r2SCAN run on monoclinic Bi₄Ti₇ [C2/m] finished: minimum Ti–Bi interatomic distance = 2.79 Å, nearest-neighbour Ti–Ti distance = 2.79 Å
HSE06 + SOC run on InAs/In₀.₈₇₅Al₀.₁₂₅As₀.₅P₀.₅ heterojunction, strained to In₀.₈₁Al₀.₁₉As (001) finished: conduction-band offset (In₀.₈₇₅Al₀.₁₂₅As₀.₅P₀.₅ minus InAs) = 0.396 eV, valence-band offset (InAs minus In₀.₈₇₅Al₀.₁₂₅As₀.₅P₀.₅) = 0.264 eV, calculated energy gap of InAs = 0.313 eV, calculated energy gap of In₀.₈₇₅Al₀.₁₂₅As₀.₅P₀.₅ = 0.972 eV
r2SCAN run on Y5Sn2Te5 [I4/mmm] finished: width of the photon-energy range with indefinite permittivity = 1.01 eV, CIELAB chroma = 5, L* = 59, a* = 0.00, CIE b* = -5, plasma energy (minimum over polarisation directions) = 0.31 eV
r2SCAN run on monoclinic CdCu₂SiSeS₃(010) surface [Cm], Cu termination above S finished: displacement of surface copper atoms away from the middle of the slab = -0.64 Å